Calculated properties

With LDA, we obtain for Y4As2Se3 (space group P-6m2, No. 187) a cell volume of 234.2 Å³ and a number of atoms in the cell of 9.
Calculations on La2GeS (space group I41/amd) with r²SCAN+rVV10 yield a cell volume (Z = 4) of 448.3 Å³ and a volume per atom of 28.02 Å³.
With PBEsol, we obtain for HfGeSi2O8 (space group Cmm2, No. 35) a cell volume (Z = 2) of 224.4 Å³ and a volume per atom of 9.349 Å³.
Calculations on Ba6LaY(BO3)6 (space group R-3) with r2SCAN yield a cell volume (hexagonal axes) of 1418 Å³, a number of atoms in the cell of 96 and a volume per atom of 14.77 Å³.
Calculations on K4NaHg3F12 (space group Im-3m) with r2SCAN yield a cell volume (40 atoms) of 700.4 Å³ and a volume per atom of 17.51 Å³.
With r²SCAN+D3(BJ)-ATM, we obtain for NaBeAs (space group P4/nmm) a cell volume (Z = 2) of 101.2 Å³ and a volume per atom of 16.87 Å³.
With PET-OMAD-S (machine-learned potential), we obtain for MoNiAl2 intermetallic (space group Fm-3m, No. 225) a cell volume of 213.0 Å³, a number of formula units Z of 4 and a volume per atom of 13.31 Å³.
Calculations on Y2O3 (yttrium sesquioxide) (space group R-3c, No. 167) with r2SCAN yield a cell volume (hexagonal axes, Z = 6) of 437.1 Å³.
With PBEsol+D3(BJ), we obtain for rubidium sodium magnesium arsenide (RbNaMg2As2) (space group P4mm, No. 99) a cell volume of 148.7 Å³ and a number of formula units Z of 1.
Calculations on Cs2SrH2F2 (space group I4/mmm, No. 139) with r²SCAN+rVV10 yield a cell volume of 346.2 Å³ and a number of atoms in the cell of 14.
With SevenNet-l3i5+D3(BJ) (machine-learned potential), we obtain for AgNCO (space group P21/m, No. 11) a cell volume of 114.8 Å³ and a number of formula units Z of 2.
Calculations on Sr2IrH5 (space group I4mm) with LDA yield a cell volume of 209.0 Å³, a number of formula units Z of 2 and a volume per atom of 13.06 Å³.
With MACE-MPA-0 (machine-learned potential), we obtain for barium scandium palladium antimonide (BaScPd2Sb2) (space group P-3m1, No. 164) a cell volume (6 atoms) of 150.5 Å³ and a volume per atom of 25.09 Å³.
With PET-OMat-S (machine-learned potential), we obtain for alpha-copper(I) gallium oxide a cell volume (hexagonal axes, 12 atoms) of 136.6 Å³.
Calculations on Zn3TeS2 (space group Cc, No. 9) with HSE06 yield a cell volume (24 atoms) of 544.1 Å³ and a volume per atom of 22.67 Å³.
Calculations on lanthanum cobalt gold carbide (La2CoAuC) (space group P4/mmm, No. 123) with r2SCAN yield a cell volume (Z = 1) of 105.9 Å³.